scattering in proportion to the density of states in r²SCAN with spin-orbit coupling run on orthorhombic TiSe3 (space group Pmmn), temperature: 600 finished: undoped Seebeck coefficient at 600 K (scattering rate proportional to the DOS) = -2 μV K⁻¹